First-principles data

tetragonal NaCuSe (P4/nmm), free holes / HSE06 + spin-orbit coupling / peak relaxation-time-normalized power factor at room temperature 13 ×10¹⁰ W/(m K² s) / peak relaxation-time-normalized power factor at 600 K 39 ×10¹⁰ W/(m K² s) / peak relaxation-time-normalized power factor at 900 K 62 ×10¹⁰ W/(m K² s)
triclinic C5H12CuIN2S (P-1), electrons as charge carriers / r2SCAN + spin-orbit coupling / peak relaxation-time-normalized power factor at room temperature 5.4 ×10¹⁰ W/(m K² s) / peak relaxation-time-normalized power factor at 600 K 7.1 ×10¹⁰ W/(m K² s) / peak relaxation-time-normalized power factor at 900 K 8.6 ×10¹⁰ W/(m K² s)
IrBiAs (P21/c), electrons / HSE06 + spin-orbit coupling / peak relaxation-time-normalized power factor at room temperature 7.4 ×10¹⁰ W/(m K² s) / peak relaxation-time-normalized power factor at 600 K 23 ×10¹⁰ W/(m K² s) / peak relaxation-time-normalized power factor at 900 K 42 ×10¹⁰ W/(m K² s)
cubic Ca3AsBr3 (Pm-3m), free holes / r2SCAN + spin-orbit coupling / peak τ-scaled power factor σS²/τ at 600 K under the constraint abs(S) ≥ 100 μV K⁻¹ 16 ×10¹⁰ W/(m K² s)
orthorhombic Ag2GeS3 (Imm2), free holes / HSE06 + spin-orbit coupling / peak relaxation-time-normalized power factor at room temperature 9.8 ×10¹⁰ W/(m K² s) / peak relaxation-time-normalized power factor at 600 K 20 ×10¹⁰ W/(m K² s) / peak relaxation-time-normalized power factor at 900 K 26 ×10¹⁰ W/(m K² s)
orthorhombic barium cerium oxide (Imma), electrons as charge carriers / r2SCAN + spin-orbit coupling (remark: The electrons are so heavy that they may hop rather than move in bands, which the calculation assumes) / peak relaxation-time-normalized power factor at room temperature 1.3 ×10¹⁰ W/(m K² s) / peak relaxation-time-normalized power factor at 600 K 2.3 ×10¹⁰ W/(m K² s) / peak relaxation-time-normalized power factor at 900 K 3.7 ×10¹⁰ W/(m K² s)